Calculations on RbMnGaF6 (P312) with r²SCAN+U yield an average Rb Bader charge of 0.94 e, an average Mn Bader charge of 1.65 e, an average Ga Bader charge of 2.19 e and an average F Bader charge of -0.80 e. Calculations on TiCoZn intermetallic (Cmcm) with r2SCAN yield an average Ti Bader charge of 1.34 e, an average Co Bader charge of -1.11 e and an average Zn Bader charge of -0.24 e. Calculations on BiSn2Cl7 (C2/c) with r²SCAN+rVV10 yield an average Bi Bader charge of 1.76 e, an average Sn Bader charge of 1.32 e and an average Cl Bader charge of -0.63 e. With r2SCAN, we obtain for La3Ir2Sn7 (Cmmm) an average La Bader charge of 1.47 e, an average Ir Bader charge of -1.49 e and an average Sn Bader charge of -0.21 e.